AlB2N3 (Imm2) by DFT-LDA → unit cell volume 85.66 Å³, number of atoms in the cell 12
Cd3S2Se (R3m, No. 160) by DFT-LDA → unit cell volume (hexagonal axes, 18 atoms) 452.8 Å³, volume per atom 25.15 Å³
UNF3 (R-3c, No. 167) by r²SCAN+rVV10 → unit cell volume (hexagonal axes, 30 atoms) 356.4 Å³
CoAu3Al4 (P-3m1, No. 164) by DFT (PBEsol) → unit cell volume (8 atoms) 135.1 Å³, volume per atom 16.88 Å³
K2TlVSe4 (I-42m, No. 121) by DFT (PBEsol) → unit cell volume 467.4 Å³, number of formula units Z 2, volume per atom 29.21 Å³
BiNbO4 (Cmc21) by DFT (PBEsol) → unit cell volume 329.4 Å³, number of atoms in the cell 24, volume per atom 13.73 Å³
TiFePt2 (Fmmm) by HISS (remark: doubtful) → unit cell volume 233.0 Å³, number of formula units Z 4
Cu2MnGa (Fm-3m, No. 225) by DFT (r2SCAN) → unit cell volume (16 atoms) 207.4 Å³, volume per atom 12.97 Å³
Ir7Rh2 (P-31m, No. 162) by hybrid DFT (HSE06) → unit cell volume (9 atoms) 124.8 Å³, volume per atom 13.86 Å³
SrPdAs (I41md) by MACE-MPA-0 (machine-learned potential) → unit cell volume (12 atoms) 288.6 Å³, volume per atom 24.05 Å³
rutile FeF2 by r²SCAN0 → unit cell volume 71.88 Å³, number of formula units Z 2
MoIr5 (Cmmm, No. 65) by PET-OMat-S (machine-learned potential) → unit cell volume 175.7 Å³, number of atoms in the cell 12, volume per atom 14.64 Å³
Ta2TiMo9 (Immm, No. 71) by DFT (r2SCAN) → unit cell volume 382.9 Å³, number of atoms in the cell 24
Y2Ni2Zn15 (R-3m, No. 166) by DFT (r2SCAN) → unit cell volume (hexagonal axes, Z = 3) 855.0 Å³
FeGe2SeTe2 (Immm, No. 71) by DFT (PBEsol) (remark: not the ground state) → unit cell volume 268.3 Å³, number of atoms in the cell 12
Ca2Mg2AsS2Cl (Imm2, No. 44) by PET-MAD-S 1.6 (machine-learned potential) → unit cell volume (16 atoms) 349.5 Å³